Calculated properties

Crystal; Space group; Case; Functional; Remark; Result
YAgW₂O₈; C2/m; n-type carriers; HSE06+SOC; -; "Seebeck coefficient at 300 K (doping 1e+18 per cm³) -718 μV/K; Seebeck coefficient at 300 K (doping 1e+19 per cm³) -520 μV/K; Seebeck coefficient at 300 K (doping 1e+20 per cm³) -322 μV/K; Seebeck coefficient at 300 K (doping 1e+21 per cm³) -125 μV/K"
BaAc₅Te₈; I-4; -; r2SCAN+rVV10; -; "elongation of the equilibrium shape 1; flatness of the equilibrium shape 1; mean surface energy of the equilibrium shape 0.66 J/m²; formation energy of a 5 nm particle -1.762 eV per atom; sphericity of the equilibrium shape 0.97; share of the equilibrium shape on {001} 4.9 %"
SrHfO₃(010)/RuAl(100); -; -; r2SCAN+rVV10; "an idealized interface; this method failed its lab check"; "inverse interface capacitance with frozen ions -1.9 m²/F; added equivalent oxide thickness with frozen ions -0.7 Å"
WBrCl₃; P-1; -; r2SCAN+U+rVV10 shifted to the HSE06 gap; -; "refractive index at 589 nm (at 35° from c) 2.12; refractive index at 589 nm (at 39° from a) 2.47; refractive index at 589 nm (at 50° from b) 2.73"
Hf₃Cu₄Si₂(0001) surface; P-62m; top layer Cu₃Si₂, then Hf₃Cu; r²SCAN; -; work function 4.91 eV
FeTa₂S₆; P1; -; r2SCAN+U+rVV10; -; volume 20.1 Å³/atom
CaSiTeO₆; P312; at 600 K; r²SCAN; -; "frequency below which heat is carried in 100 nm grains (50%) 110 cm-1; frequency below which heat is carried in 100 nm grains (90%) 270 cm-1"
CaPd2PSi; I4mm; -; PBEsol; -; formation energy -0.92 eV/atom